Formula & Symmetry & Case & Method & Remark & Result \\
\hline
AsGeLaNi2 & P4/nmm, #129 & - & r2SCAN & - & La 5d orbital occupancy per atom 2.3; La 4f orbital occupancy per atom 0.2; centre of gravity of the occupied La 4f states with respect to the Fermi energy -1.94 eV; Ni 3d orbital occupancy per atom 8.9; centre of gravity of the occupied Ni 3d states with respect to the Fermi energy -1.97 eV; Ge 4s orbital occupancy per atom 1.4 \\
AgIn2NiBiSb & C2 & at 4 GPa & r2SCAN & - & lowest zone-center optical phonon frequency (negative if imaginary) 28.41 cm⁻¹ \\
Au2La5Pt5 & C2/m, #12 & - & r2SCAN & - & electronic density of states N(EF) with SO coupling 0.57 per eV per atom \\
Ag2CdS4Si & I-42m, #121 & electrons as charge carriers & r2SCAN+SOC & - & thermoelectric power at 600 K and a carrier density of 1e+18 cm⁻³ -392 μV K⁻¹; thermoelectric power at 600 K and a carrier density of 1e+19 cm⁻³ -203 μV K⁻¹; thermoelectric power at 600 K and a carrier density of 1e+20 cm⁻³ -68 μV K⁻¹ \\
Cl6RhTl & C2, #5 & - & r2SCAN+rVV10 & - & in-plane effective electron mass m*e,∥ 2.5 m_0; electron DOS mass mde 2.3 m_0; electron effective density of states (Nc) at 300 K 8.6e+19 per cm³; energy distance from the lowest conduction band to the next 0.27 eV; effective hole mass 2.1 m_0; intralayer hole effective mass 2.3 m_0 \\
Ag2MnS4Sn & I-4, #82 & - & r2SCAN & - & magnitude of ms(Mn) with SOC 4.17 μB \\
AlCu3 & R-3m, #166 & - & r2SCAN & doubtful & density of electronic states g(E) within roughly 0.2 eV on either side of the Fermi level 0.267 states/eV per atom; Fermi-surface average of vF 7.951 10⁵ m/s \\
Pd2AgBi & Fm-3m & - & r2SCAN & - & Pd 4d orbital occupancy per atom 9.5; centre of gravity of the occupied Pd 4d states with respect to the Fermi energy -2.71 eV; Ag 4d orbital occupancy per atom 9.9; centre of gravity of the occupied Ag 4d states with respect to the Fermi energy -4.66 eV; Bi 6s orbital occupancy per atom 1.8; centre of gravity of the occupied Bi 6s states with respect to the Fermi energy -11.18 eV \\